DFT results

TlAsS2 (space group R-3m); PET-OMat-S (machine-learned potential); cell volume V (hexagonal axes): 280.3 Å³; number of formula units Z: 3
Co4VSc3 (space group R-3m); DFT (PBEsol); cell volume V (hexagonal axes, Z = 3): 332.4 Å³; volume per atom: 13.85 Å³
Ag2TiHf (space group Cmm2); HSE06 hybrid DFT; cell volume V: 146.0 Å³; number of formula units Z: 2
Mo3Cr5 (space group P4/mmm); DFT-LDA; cell volume V: 99.97 Å³; number of formula units Z: 1
FeKPO4 (space group P21/c); r2SCAN+U; cell volume V: 824.9 Å³; number of formula units Z: 8
hexagonal GST124; PET-OMat-S (machine-learned potential); cell volume V (hexagonal axes, 21 atoms): 630.0 Å³; volume per atom: 30.00 Å³
Hf2Si3C5 (space group R3m); optB88-vdW; cell volume V (hexagonal axes): 380.7 Å³; number of atoms in the cell: 30; volume per atom: 12.69 Å³
GaInZnS4 (space group I-4); r2SCAN+rVV10; cell volume V: 307.9 Å³; number of formula units Z: 2
Ga5Rh4Ru (space group P4/mmm); optB88-vdW; cell volume V (10 atoms): 141.5 Å³
In2Ga3YN6 (space group P3m1); DFT (PBEsol); cell volume V (12 atoms): 165.3 Å³
CrNi4 (space group I4/m); HSE06 hybrid DFT; cell volume V (10 atoms): 104.3 Å³
In2Au2Ni (space group P-3m1); PET-OMat-S (machine-learned potential); cell volume V: 99.75 Å³; number of formula units Z: 1; volume per atom: 19.95 Å³
Pt3HfTe8 (space group C2/m); PBE+D3(BJ); cell volume V (24 atoms): 621.2 Å³; volume per atom: 25.88 Å³
NbSnCaN3 (space group Cc); r2SCAN meta-GGA; cell volume V: 404.9 Å³; number of atoms in the cell: 24
MgCu3O4 (space group Amm2); DFT (PBEsol) (remark: doubtful); cell volume V: 189.7 Å³; number of atoms in the cell: 16
ZnPbO2 (space group P4mm); rev-vdW-DF2; cell volume V (Z = 1): 65.48 Å³
SnSc2O5 (space group Cmc21); r2SCAN meta-GGA; cell volume V (32 atoms): 378.0 Å³
Zn2Si2P3Bi (space group C2); DFT (PBEsol); cell volume V (Z = 2): 336.1 Å³
sodium aurate (space group Cmcm); r2SCAN meta-GGA; cell volume V: 234.7 Å³; number of formula units Z: 4
ReV (space group P21/m); PET-OMat-S (machine-learned potential); cell volume V: 56.68 Å³; number of atoms in the cell: 4
WNi3 (space group Pm-3n); DFT-LDA; cell volume V: 91.07 Å³; number of atoms in the cell: 8
Na3Ge3TaSi2O14 (space group P1); r2SCAN meta-GGA; cell volume V (23 atoms): 284.3 Å³
ZnCuTi (space group P63/mmc); MACE-MPA-0 (machine-learned potential); cell volume V: 86.33 Å³; number of atoms in the cell: 6
RhTi3Hf2 (space group R-3m); DFT (PBEsol); cell volume V (hexagonal axes, 18 atoms): 313.6 Å³; volume per atom: 17.42 Å³